Computed values

When La4 Na2 O1 S11 Ta2 (space group P1) (at p = 6 GPa) is calculated with DFT (PBEsol), the frequency of the lowest Γ-point optical mode (negative values denote imaginary frequencies) is 46.51 1/cm.
We ran DFT (PBEsol) on Ag1 Cl3 Na2 (space group Immm) (under biaxial strain of +2% in the (001) plane) and found that its frequency of the lowest Γ-point optical mode (negative values denote imaginary frequencies) is 45.92 1/cm.
When Ca1 Ga3 Pd2 (space group P6/mmm) is calculated with DFT (PBEsol), the frequency of the lowest Γ-point optical mode (negative values denote imaginary frequencies) is 56.15 1/cm, the phonon-induced electrical resistivity parallel to the basal plane at 300 K is 25.75 micro-ohm cm, the c-axis resistivity due to electron-phonon scattering at 300 K is 18.65 micro-ohm cm, the λ is 0.655 and the electron mean free path λ (300 K) is 5.522 nm.
When rutile SnO₂ (under biaxial strain of -3.6% in the (100) plane) is calculated with PET-OMat-S+D3(BJ) (machine-learned potential), the frequency of the lowest Γ-point optical mode (negative values denote imaginary frequencies) is 140.9 1/cm.
We ran rVV10 on S2 Zr1 (space group R3̄m) and found that its frequency of the lowest Γ-point optical mode (negative values denote imaginary frequencies) is 138.9 1/cm.
When Hf2PtS5Se (space group P3m1) (-1% uniaxial strain along [1-100]) is calculated with PET-MAD-S 1.6+D3(BJ) (machine-learned potential), the frequency of the lowest Γ-point optical mode (negative values denote imaginary frequencies) is 21.39 1/cm.
When W2Ti2S7Se (space group P3m1) (+1.5% biaxial strain in the (0001) plane) is calculated with r²SCAN+D3(BJ), the frequency of the lowest Γ-point optical mode (negative values denote imaginary frequencies) is 14.81 1/cm.
When CdSnGeZnO4 (space group Pm) is calculated with r²SCAN+D3(BJ), the frequency of the lowest Γ-point optical mode (negative values denote imaginary frequencies) is 59.40 1/cm.
We ran DFT (r2SCAN) on Ni3Sn (space group P63/mmc) (-0.8% biaxial strain in the (10-10) plane) and found that its frequency of the lowest Γ-point optical mode (negative values denote imaginary frequencies) is 101.9 1/cm.
We ran hybrid DFT (HSE06) on B3 Cr1 (space group R3̄m) and found that its frequency of the lowest Γ-point optical mode (negative values denote imaginary frequencies) is 302.9 1/cm.
We ran DFT (PBEsol) on Sn3Si7 (space group I-4m2) and found that its frequency of the lowest Γ-point optical mode (negative values denote imaginary frequencies) is 30.11 1/cm.
When Hg2 Mg1 S3 (space group Cc) is calculated with DFT (r2SCAN), the frequency of the lowest Γ-point optical mode (negative values denote imaginary frequencies) is 22.23 1/cm.
When Lu3TlC (space group Pm-3m) (on the lattice of La3TlC) is calculated with PET-OMAD-S (machine-learned potential), the frequency of the lowest Γ-point optical mode (negative values denote imaginary frequencies) is 25.53 1/cm.
We ran hybrid DFT (HSE06) on Ag1 Cl6 Ge1 Tl1 (space group P312) and found that its frequency of the lowest Γ-point optical mode (negative values denote imaginary frequencies) is 15.35 1/cm.
We ran DFT (PBEsol) on Ba4 Cd2 P1 Sb3 (space group Cm) (fixed Ba₄Zn₂Sb₃P cell) and found that its frequency of the lowest Γ-point optical mode (negative values denote imaginary frequencies) is 45.71 1/cm.
When Cr1 Mg1 O6 Sr2 (space group I4/m) is calculated with PET-MAD-S 1.6 (machine-learned potential) (remark: doubtful), the frequency of the lowest Γ-point optical mode (negative values denote imaginary frequencies) is 87.75 1/cm.